DFT results

Formula	Case	Functional	Band-edge margin for hydrogen production at pH 7 with the HSE06 hybrid functional [eV]	HSE06 driving force for water oxidation at pH 7 [eV]	Lower of the HSE06 driving forces for hydrogen and oxygen evolution at pH 7 [eV]
ilmenite NaBiO₃(0001) slab	against: water	band alignment (HSE06, as a correction to r²SCAN)	-0.22	1.64	-0.22